First-principles data

| formula | symmetry | system | method | result |
|---|---|---|---|---|
| LiMg2In2 | R-3m | no spin | DFT-r2SCAN | density 4.27 g/cm³; cohesion energy 2.07 eV per atom; DOS(EF) 0.40 per eV per atom |
| gamma titanium aluminide | - | 2 GPa | DFT-r2SCAN | V/N 16 Å3/atom |
| AgPbUCl6 | P-3 | - | r²SCAN+rVV10 | density 5.95 g/cm³; decomposition energy ΔEd (compound minus competing phases) 29 meV atom⁻¹; cohesion energy 3.93 eV per atom |
| HoAl2 | Fd-3m | - | r²SCAN, quasi-harmonic to first order | r²SCAN orientation-averaged coefficient of linear thermal expansion at room temperature 10.5 10⁻⁶/K; mean linear CTE (300–1000 K, r2SCAN) 11.2 10⁻⁶/K; r2SCAN Grüneisen parameter γ at room temperature 1.41; αV BT (300 K, r²SCAN) 2.73 MPa/K |